Within HSE06, monoclinic Cd2 Rb2 S4 Sr1 (C2/m) (biaxially strained by -1% in the (001) plane) is found to have a theoretical minimum direct band gap of 2.833 eV.
Within HSE03, monoclinic K4 Se4 Th1 (C2/m) is found to have a theoretical minimum direct band gap of 2.535 eV, a Hill shear modulus of 9.70 GPa, an isotropic Young's modulus in the Voigt–Reuss–Hill (VRH) scheme of 24.84 GPa, a ν (Hill average) of 0.280, a speed of sound (longitudinal, polycrystalline) of 3.025 km/s and a v_t (polycrystal) of 1.673 km/s.